Calculated properties

According to r²SCAN, Zn-substituted CuSn (5 of 10 Cu sites) has a volume change on formation from the elements of -0.26 %, an energy of formation ΔEf of -0.0224 eV/atom and an E_hull (compound itself excluded from the hull) of 0.0378 eV/atom.